First-principles data

crystal, symmetry, case, functional, result
IrSbS, "Pmn21, #31", temperature: 300, "self-consistent phonons (a learned potential corrected by PBEsol, on DFT's structure as the potential relaxed it when warm)", vibrational entropy at 300 K by SCPH in a potential corrected to PBEsol 85.8 J/(mol K); temperature from which it is stable by SCPH in a potential corrected to PBEsol 0.0 K
Ta6NbAl, "I212121, #24", temperature: 300, "self-consistent phonons (a learned potential corrected by PBEsol, on DFT's structure as the potential relaxed it when warm)", vibrational entropy at 300 K by SCPH in a potential corrected to PBEsol 289.6 J/(mol K); temperature from which it is stable by SCPH in a potential corrected to PBEsol 0.0 K
RbCaI3, R-3c, temperature: 300, "self-consistent phonons (a learned potential corrected by PBEsol, on DFT's structure as the potential relaxed it when warm)", vibrational entropy at 300 K by SCPH in a potential corrected to PBEsol 284.0 J/(mol K)